According to r²SCAN, LiSrP (P4/nmm) has a magnetic moment of 0.00 μB/atom.
At the PBEsol level, SiC (P3m1) (ε_biax = -0.75% in the (0001) plane) shows an energy relative to the unstrained cell of 2.328 meV/atom and a mean in-plane stress, positive in tension of -4.626 GPa.